With r²SCAN+U, we obtain for Fe$_7$O$_8$ (Immm) a magnetic moment per atom of 0.40 μB/atom.

Calculations on K$_2$S$_3$ (Cmc2$_1$) (start: r²SCAN) with GW (G₀W₀@r²SCAN) yield a theoretical energy gap of 3.30 eV.

Calculations on BCl$_2$Hf$_2$ (R$\bar{3}$m) with r²SCAN+rVV10, from the Fermi surface yield an average Drude plasma frequency of 2.82 eV.

Calculations on FO$_4$PTe (Ima2) with r²SCAN+rVV10 yield a magnetic moment per atom of 0.00 μB/atom.